{"compound": "CrO3", "space_group": "Ama2", "method": "SevenNet-0+D3(BJ) (machine-learned potential)", "conventional cell volume (16 atoms) [Å³]": 222.7, "volume per atom [Å³]": 13.92}